* La8P4Se3 (space group C2/m): BEEF-vdW cell volume V 893.1 Å³, number of formula units Z 2
* Cu4Y (space group I4/mmm): r2SCAN+D3(BJ)-ATM conventional cell volume 150.1 Å³, number of formula units Z 2
* B4N2AsP (space group Pm): SevenNet-0 (machine-learned potential) volume of the unit cell 72.41 Å³, number of atoms in the cell 8
* SnPu2Cl8 (space group C2/m): r2SCAN+rVV10 cell volume V 581.7 Å³, number of formula units Z 2
* C8H10FNO (space group P-1): rVV10 cell volume (42 atoms) 355.7 Å³
* TiSi4C5 (space group R3m): SevenNet-l3i5 (machine-learned potential) cell volume (hexagonal axes, Z = 3) 330.4 Å³
* ZnCdGeSe4 (space group I-4): PBEsol unit-cell volume 359.1 Å³, number of atoms in the cell 14
* Au2Ti (space group I4/mmm): LDA volume of the conventional unit cell 96.06 Å³, number of formula units Z 2
* Pr3Mn2Sb3O14 (space group R-3m): PBE+U unit-cell volume (hexagonal axes, Z = 3) 895.0 Å³
* Sn2Ru2Th (space group I4/mmm): AM05 unit-cell volume 210.1 Å³, number of atoms in the cell 10
* Y3IrPtAgIn3 (space group P-6): r²SCAN volume of the conventional unit cell 197.2 Å³, number of atoms in the cell 9, volume per atom 21.91 Å³
* GaRhV2 (space group I4/mmm): r²SCAN unit-cell volume 215.0 Å³, number of atoms in the cell 16